Simulation summary

Q: What does G0W0@r²SCAN give for TcP3 (Pnma)?
A: The fast impact-ionisation onset E_onset (electrons, G0W0) is 3.57 eV, the calculated G₀W₀ QP energy gap taken as input to the ionization rates is 0.59 eV, the G0W0 onset of fast hole-initiated impact ionisation is 3.3 eV and the G0W0 electron lifetime at 15 eV above the CBM is 0.53 fs.